According to DFT-r2SCAN, Ga2MgTe4 (space group I-4) has a unit-cell volume of 457.4 Å³ and a number of atoms in the cell of 14. At the r²SCAN+U level, U2Fe3K2O10 (space group P1) shows a unit-cell volume of 248.0 Å³ and a number of atoms in the cell of 17. According to SevenNet-0 (machine-learned potential), InAl3Au4Ti4 (space group Imm2) has a unit-cell volume of 407.2 Å³, a number of formula units Z of 2 and a volume per atom of 16.97 Å³. At the DFT-r2SCAN level, CuIr2Ru (space group P4/mmm) shows a unit-cell volume (Z = 1) of 53.70 Å³. According to DFT-r2SCAN, Al12Cd4PbS21 (space group Fmm2) has a unit-cell volume of 3504 Å³ and a number of formula units Z of 4. At the DFT-PBE level, CeTa3N5 (space group Cmcm) shows a unit-cell volume (36 atoms) of 425.9 Å³. According to DFT-PBEsol, Ir2SmSi2 (space group I4/mmm) has a unit-cell volume of 166.4 Å³ and a number of atoms in the cell of 10. At the DFT-r2SCAN level, Pt5NbTi4 (space group P4/mmm) shows a unit-cell volume (Z = 1) of 155.2 Å³. At the vdW-DF-cx level, GdC2 (space group I4/mmm) shows a unit-cell volume (6 atoms) of 84.72 Å³. At the DFT-PBEsol level, CuPdHfY (space group F-43m) shows a unit-cell volume (16 atoms) of 299.1 Å³. According to DFT-PBEsol, Ru (space group Pm-3n) has a unit-cell volume (8 atoms) of 109.8 Å³ and a volume per atom of 13.73 Å³. According to DFT-HSE06, MgCaS2 (space group P4/mmm) has a unit-cell volume of 82.13 Å³ and a number of atoms in the cell of 4. At the DFT-HSE06 level, Heusler SnNi2Mg shows a unit-cell volume (Z = 4) of 228.0 Å³ and a volume per atom of 14.25 Å³. At the r²SCAN+D3(BJ) level, SrV2PdO8 (space group P-3) shows a unit-cell volume (Z = 1) of 156.6 Å³. According to DFT-r2SCAN, Pt3Pr3Sb4 (space group I-43d) has a unit-cell volume (Z = 4) of 997.2 Å³ and a volume per atom of 24.93 Å³. At the DFT-r2SCAN level, GaPtZrLi (space group F-43m) shows a unit-cell volume of 250.9 Å³ and a number of formula units Z of 4.